Computed values

Cs2Zn3N2S in C2/c by r2SCAN meta-GGA → net moment 0.00 μB/atom
Ni3Zn2Si in P-3m1 by r2SCAN meta-GGA → net moment 0.00 μB/atom
Mn5As2Se2 in P3m1 by r2SCAN+rVV10 (remark: the magnetic order is undecided) → net moment 0.00 μB/atom
BiCoAsO6 in P1 by r2SCAN+U (remark: the magnetic order is undecided) → net moment 0.11 μB/atom